Calculated properties

At the PBEsol level, VS (vanadium monosulfide) (P-6m2) shows a N(E) within ~0.2 eV of E_F of 0.717 states/eV per atom, an average v_F of 3.629 10⁵ m/s, an intraband plasma frequency ω_p (isotropic average) of 4.726 eV, a Drude plasma frequency for light polarized in the basal plane of 4.274 eV, a ħω_p,c of 5.519 eV and a direction-averaged ρλ of 9.061 10⁻¹⁶ Ω m².
According to PBEsol, ZnZr2C (P6_3/mmc) has a N(E) within ~0.2 eV of E_F of 0.784 states/eV per atom, an isotropic shear modulus μ (Hill approximation) of 35.23 GPa, a Young's modulus (Voigt–Reuss–Hill average) of 95.98 GPa, a C11 of 222.9 GPa, a C12 of 104.2 GPa and a C13 of 58.31 GPa.
At the HSE06 level, the (101) surface of IrAuSn4 (P4/mmm) (7.5 Å film) shows a N(E) within ~0.2 eV of E_F of 0.327 states/eV per atom.
According to vdW-DF-cx, VHfSb (I4/mmm) has a N(E) within ~0.2 eV of E_F of 0.569 states/eV per atom.
According to r2SCAN, Ga2AgSbSe2 (I-4m2) has a N(E) within ~0.2 eV of E_F of 0.043 states/eV per atom.
At the PBEsol level, TiPt6Pd (P4/mmm) (+1% biaxial strain in the (001) plane) shows a N(E) within ~0.2 eV of E_F of 0.932 states/eV per atom, a strain energy E_s of 2.827 meV/atom and a mean biaxial stress (tension positive) of 2.900 GPa.
At the MS-PBEl level, Al2Rh3Nb (P4/mmm) (lattice fixed to that of NbRh3Ga2) shows a N(E) within ~0.2 eV of E_F of 0.318 states/eV per atom.
At the LDA level, W5Nb (C2/m) shows a N(E) within ~0.2 eV of E_F of 0.407 states/eV per atom.